| Compound | Symmetry | Case | Functional | Remark | Result | experiment |
|---|---|---|---|---|---|---|
| AcSF | No. 129 | Zr(Ac) defect | r2SCAN with HSE06 band edges | further charges may be stable | E_ZPL (hole capture, initial charge 0) 2.35 eV; Franck–Condon relaxation energy on hole trapping by the 0 charge state 0.62 eV; mean phonon energy Eph for capture of a hole by the 0 charge state 30 meV; lower bound on the Huang–Rhys factor S for hole capture in charge state 0 20.4; classical hole capture barrier (q = 0) 1.21 eV; photoluminescence peak energy for radiative recombination of a valence-band hole with the defect in charge state 0 1.73 eV | - |
| VCo3Ni4 | No. 139 | - | r2SCAN meta-GGA | - | cell volume per atom 11 A^3/atom | - |
| iridium oxide | No. 136 | - | PET-MAD (a learned potential that was trained on r2SCAN), at its own relaxed structure and not DFT's | - | E_form -0.9 eV per atom | formation enthalpy -242.7 kJ/mol (298.15 K) |
| cubic Al(100) on top of tetragonal Sr2ZnN2(001) | - | - | r2SCAN+rVV10 | - | shortest nearest-neighbor distance across the interface 1.80 Å; dipole potential step across the interface 2.59 eV | - |
| MgHf4N5 | No. 87 | H(i)^{0} defect, supercell size: 30 atoms, reference: pure elements | r2SCAN meta-GGA | - | energy of formation 1.6 eV | - |
| Cr2Ti3Nb(PO4)6 | P1 | - | r2SCAN+U | - | m*_DOS (electrons) 17 m0; effective density of states in the conduction band at room temperature 1.8e+21 cm⁻³; ΔE to next CB (same spin) 0.18 eV; DOS effective mass m*_DOS (holes) 11 m0; valence-band effective DOS at room temperature 9.7e+20 cm⁻³; energy separation to the next valence band of the same spin 0.05 eV | - |
| SnS on WTeS | - | - | r2SCAN+rVV10 with HSE06 band edges | this method failed a lab check: barrier for holes | valence band offset of WTeS with respect to SnS -0.804 eV | - |
| gamma titanium aluminide | - | -3% strain applied along the [001] axis | PET-MAD-S 1.6 (machine-learned potential) | - | wavenumber of the lowest-lying optical phonon at the Brillouin zone centre (negative if imaginary) 296.4 cm⁻¹ | - |
| Gd3YO6 | No. 148 | - | r2SCAN meta-GGA | - | B/G ratio 2.42; longitudinal elastic wave velocity (vl) 5.62 km/s; S-wave velocity VS 2.90 km/s; Debye sound velocity vD 3.25 km/s; Debye temperature TD 387 K; minimum lattice thermal conductivity 1.0 W/m·K | - |
| wurtzite magnesium telluride | No. 186 | for T = 300 K | r2SCAN+rVV10 | - | median mean free path Λ of thermal energy carriers 110 nm; median vg (heat carriers) 1.8 km/s; median τ of heat-carrying phonons 60 ps | - |
| NiPdZnGa | P4mm | - | r2SCAN meta-GGA | - | imaginary part of the dielectric constant due to interband transitions at 3 eV 8.5; imaginary part of the dielectric constant due to interband transitions at 5 eV 9.4 | - |
| ordered Ba0.5Sr0.5Zn2 | No. 71 | - | r2SCAN meta-GGA | - | width of the energy range where the principal components of Re ε differ in sign 0.00 eV; interband ε2 averaged over 800–2500 nm 34 | - |